DFT results

Crystal & Symmetry & Case & Functional & Theoretical smallest direct gap [eV] \\
\hline
Ba$_{4}$BiI$_{5}$ & Immm & (100) surface plane, 5.2 Å thick film & hybrid DFT (HSE06) & 2.018 \\